DFT results

formula	symmetry	functional	energy per atom referenced to the P63/m structure [meV/atom]
willemite-II silicon nitride	I-43d	DFT (PBEsol)	83.98